CrMnIrGa (space group F-43m)
functional: DFT-r2SCAN
formation energy: -0.4 eV/atom

In2Ag2GeSe6 (space group Cc, No. 9)
functional: DFT-r2SCAN
formation energy: -0.5 eV/atom

AlSc2Na3Se6 (space group C2/m, No. 12)
functional: DFT-r2SCAN
formation energy: -1.6 eV/atom

Al4BSb5 (space group R3m, No. 160)
functional: optB88-vdW
formation energy: 0.0 eV/atom

SnGaIBr4 (space group C2/m, No. 12)
functional: r²SCAN+rVV10
formation energy: -0.8 eV/atom

CuNaS (space group P63/mmc, No. 194)
functional: DFT-PBEsol
formation energy: -0.7 eV/atom

Re2Rb3O8 (space group R-3m, No. 166)
functional: DFT-r2SCAN
formation energy: -2.0 eV/atom

hexagonal niobium diboride
functional: MS2
formation energy: -0.7 eV/atom
experiment: formation enthalpy = -251.2 kJ/mol (298 K)

RbBrCl2 (space group R-3m, No. 166)
functional: DFT-PBEsol
formation energy: -1.2 eV/atom
experiment: RbBrCl2 (phase not stated): formation enthalpy = -116.2 kcal/mol (298 K)

Pd3Ni3CuAu2In3 (space group P-1)
functional: mBEEF
remark: doubtful: it includes the strain energy of another functional's geometry
formation energy: -0.3 eV/atom

BaVS3 (barium vanadium trisulfide) (space group Cc, No. 9)
functional: DFT-r2SCAN
formation energy: -1.7 eV/atom

tetragonal spinel copper manganite
functional: DFT-r2SCAN
formation energy: -1.7 eV/atom